DFT results

compound  space group  system  experiment  theory  remark  result
AcAu3  P63/mmc  -  -  r²SCAN  -  current spin polarization (I_maj − I_min)/(I_maj + I_min) 0.00 %; minimum plasma energy ħω_p over all directions 2.92 eV; free-carrier plasma frequency along the direction where it is highest 5.69 eV; ρλ figure of merit 27.0 10⁻¹⁶ Ω m²; best-axis ρλ product 14.4 10⁻¹⁶ Ω m²; worst-axis ρλ product 48.0 10⁻¹⁶ Ω m²
Zr₄NbZn₅  P4/mmm  -  -  r²SCAN  -  density of states at the Fermi energy 0.28 per eV per atom
LiCu3Hf2O6  C2/m  -  -  r2SCAN+U  -  net spin moment 0.00 Bohr magnetons per atom
LaY₃Al₈  P3m1  -  -  r²SCAN  -  interband ε_2 at 3 eV 19; interband ε_2 at 5 eV 7.6
CuTa₂(P₂O₇)₃  P2₁/c  -  -  r²SCAN  -  ΔE to next VB (same spin) 0.00 eV; magnitude of the VBM offset between spin channels 0.76 eV
CdGeIn₂O₅  P3m1  lattice parameters set to CdGeGa₂O₅ values  -  rev-vdW-DF2  doubtful  hole effective mass (harmonic mean over directions) 1.282 m0
In₂CrF₅  P1̄  -  -  r2SCAN+U+rVV10  -  mean on-site force constant Φ_ii of In 46 N/m; mean on-site force constant Φ_ii of Cr 426 N/m; mean on-site force constant Φ_ii of F 104 N/m
potassium rhodanide (KSCN)  Pbcm  -  density 1.886 g/cm³ (orthorhombic)  r²SCAN  -  shear modulus μ 10.7 GPa; Young's modulus E 26.9 GPa; Poisson's ratio 0.26; ρ 1.92 g/cm3; inverse volume compressibility 18.0 GPa; universal anisotropy index A^U 0.74